formula & space group & case & method & remark & result \\
\hline
wurtzite aluminum antimonide & #186 & V_Sb×, in the antimony-rich limit & r2SCAN+rVV10 & - & unrelaxed formation energy 4.30 eV \\
Ti2FeCoPt2Al2 & #115 & - & r²SCAN & - & field gradient Vzz (Ti) 0.75 ×10²¹ V/m²; field gradient's asymmetry (Ti) 0.95; quadrupole coupling size (Ti) 4.48 MHz; highest NQR line (Ti) 0.868 MHz; field gradient Vzz (Fe) -0.82 ×10²¹ V/m²; field gradient's asymmetry (Fe) 0.00 \\
chalcopyrite zinc tin nitride & - & O_N, chemical potentials set by the host's decomposition products & r2SCAN with HSE06 band edges & further charges may be stable & formation energy with Fermi level at valence band top (charge +1) -0.94 eV \\
amorphous Al70Mg24La6 oxide & - & - & r2SCAN+rVV10 & a learned potential made the glass; this method failed its lab check; its conductivities tend to be low & Allen-Feldman thermal conductivity (600 K) 1.63 W/(m K) \\
Ta2Nb2AsBi3 & #25 & - & MGGAC & - & density of states within about 0.2 eV of the Fermi level 0.255 states/eV per atom \\
Mn3Ga & #225 & - & GGA-PBEsol & not the ground state & volume 11.3 Å³/atom \\
PtSb(10-11) grown on SiC2N4(100) & - & - & r2SCAN+rVV10 & - & shortest distance across 1.99 Å; interface dipole -1.68 eV \\
KMnAs & P4/nmm & at 4.5 GPa & BLYP & - & net moment 0.77 μB/atom \\
KAgMoBr6 & #15 & - & r2SCAN+U+rVV10 shifted to the HSE06 gap & - & refractive index at long wavelengths 2.30; electronic permittivity 5.27; refractive index at 589 nm 1.89; birefringence at long wavelengths 0.518; birefringence at 589 nm 0.436; onset of direct absorption at 1 per μm 0.73 eV \\
Ti2NiGa3 & Pmm2 & - & r²SCAN & - & field gradient Vzz (Ni) 2.99 ×10²¹ V/m²; field gradient's asymmetry (Ni) 0.33; quadrupole coupling size (Ni) 11.7 MHz; highest NQR line (Ni) 5.96 MHz \\
Si4B30As4P & #2 & - & r2SCAN+rVV10 & - & density 3.15 g/cm³; energy above competing phases 18 meV/atom; cohesive energy 5.94 eV/atom \\
FeCrV2O8 & C2/m & - & r2SCAN+U & - & energy of formation -2.21 eV/atom \\